First-principles data

At the r²SCAN+rVV10 level, HgPb₂O₂IBr (space group Cm, #8) shows a mean Bader basin volume V_Bader of Pb of 24.0 Å3, a mean Bader basin volume V_Bader of Hg of 21.5 Å3, a mean Bader basin volume V_Bader of O of 13.6 Å3, a mean Bader basin volume V_Bader of I of 40.2 Å3 and a mean Bader basin volume V_Bader of Br of 34.0 Å3.
According to DFT (r2SCAN), AgSrSi (space group P-6m2, #187) has a mean Bader basin volume V_Bader of Sr of 19.9 Å3, a mean Bader basin volume V_Bader of Ag of 27.4 Å3 and a mean Bader basin volume V_Bader of Si of 28.0 Å3.
According to r²SCAN+rVV10, La₈GeAs₃Se₄ (space group R-3m, #166) has a mean Bader basin volume V_Bader of La of 23.3 Å3, a mean Bader basin volume V_Bader of Ge of 35.7 Å3, a mean Bader basin volume V_Bader of As of 35.0 Å3 and a mean Bader basin volume V_Bader of Se of 34.2 Å3.
According to r²SCAN+rVV10, C₃₆H₂₈N₂NiO₂ (space group P-1, #2) has a mean Bader basin volume V_Bader of N of 12.3 Å3, a mean Bader basin volume V_Bader of H of 6.8 Å3, a mean Bader basin volume V_Bader of Ni of 12.9 Å3, a mean Bader basin volume V_Bader of C of 10.6 Å3 and a mean Bader basin volume V_Bader of O of 13.5 Å3.
According to DFT (r2SCAN), SnIn₆Ag (space group P-1, #2) has a mean Bader basin volume V_Bader of Ag of 22.9 Å3, a mean Bader basin volume V_Bader of In of 27.7 Å3 and a mean Bader basin volume V_Bader of Sn of 29.9 Å3.
According to DFT (r2SCAN), Pr5Ga3 (space group I4/mcm) has a mean Bader basin volume V_Bader of Pr of 25.9 Å3 and a mean Bader basin volume V_Bader of Ga of 32.8 Å3.
At the DFT (r2SCAN) level, Pt₂YSrAs₂ (space group P6₃/mmc, #194) shows a mean Bader basin volume V_Bader of Sr of 18.7 Å3, a mean Bader basin volume V_Bader of Y of 14.8 Å3, a mean Bader basin volume V_Bader of Pt of 26.3 Å3 and a mean Bader basin volume V_Bader of As of 22.9 Å3.
At the DFT (r2SCAN) level, RhSrCsF₆ (space group Imma, #74) shows a mean Bader basin volume V_Bader of Cs of 36.2 Å3, a mean Bader basin volume V_Bader of Sr of 16.9 Å3, a mean Bader basin volume V_Bader of Rh of 12.4 Å3 and a mean Bader basin volume V_Bader of F of 15.5 Å3.